Crystal	Symmetry	Functional	Electronic heat capacity coefficient γ [mJ/(mol K²)]
Cu3Au-type VIr3	-	PBEsol+DMFT	5.388
Pt3 Ti2	Cmcm	PBEsol+DMFT	7.325